Calculated properties

A neutral O vacancy in PrInO3 (space group Pnma) (O-rich) was studied in r²SCAN, where its formation energy equals 5.01 eV. A neutral N vacancy (V(N)) (site 2 of 2) in rhombohedral Sc2N (space group R-3m, #166) (24-atom cell, N-rich growth conditions) was studied in HSE (remark: doubtful: it includes the strain energy of another functional's geometry), where its formation energy equals 4.64 eV. A neutral P vacancy in Nb4B2SnP (space group P-6m2) (32-atom cell, from the pure elements) was studied in GGA-PBEsol, where its formation energy equals 3.87 eV. A neutral O vacancy in BiCuO3 (space group R3c) (O-rich) was studied in r²SCAN, where its formation energy equals 0.76 eV. A neutral Ni vacancy (V(Ni)) in orthorhombic Ni11Ge3Si3 (space group Pmn21, #31) (Ni-rich) was studied in r²SCAN, where its formation energy equals 0.70 eV. Within MS2, a neutral O vacancy (site 4 of 4) in alpha-NbO2 (space group I41/a) (48-atom cell, Nb-rich) (remark: doubtful: it includes the strain energy of another functional's geometry) is found to have a formation energy of 1.96 eV. Within HSE, a neutral Hg vacancy (V(Hg)) (site 1 of 3) in tetragonal CdHg6ZnS8 (space group P-42m, #111) (32-atom host supercell, chemical potentials taken from the elemental phases) (remark: doubtful: it includes the strain energy of another functional's geometry) is found to have a formation energy of 3.58 eV. A neutral W vacancy (V(W)) (site 2 of 3) in orthorhombic Ta2NbW5 (space group Pmm2, #25) (32-atom host supercell, chemical potentials taken from the elemental phases) was studied in GGA-PBEsol, where its formation energy equals 3.94 eV. A neutral Si vacancy (V(Si)) (site 9 of 11) in triclinic Ge3Si11C2 (space group P1, #1) (32-atom host supercell, chemical potentials taken from the elemental phases) was studied in HSE (remark: doubtful: it includes the strain energy of another functional's geometry), where its formation energy equals 1.92 eV. Within r²SCAN, a neutral Mo-on-Se antisite defect (Mo(Se)) (next to 2 Mo and 1 W) in a sheet of WMoVSe6 (27-atom host supercell, chemical potentials taken from the elemental phases) (remark: doubtful) is found to have a formation energy of 4.15 eV. Within vdW-DF2, a neutral P vacancy (V(P)) (site 3 of 5) in monoclinic AlB5P5As (space group Pm, #6) (24-atom host supercell, chemical potentials taken from the elemental phases) (remark: doubtful: it includes the strain energy of another functional's geometry) is found to have a formation energy of 4.58 eV. Within r2SCAN+D3(BJ)-ATM, a neutral O vacancy (Vac(O)) (site 2 of 4) in rhombohedral ZnV2O4 (space group R3m, #160) (28-atom host supercell, chemical potentials taken from the elemental phases) (remark: doubtful: it includes the strain energy of another functional's geometry) is found to have a formation energy of 6.16 eV.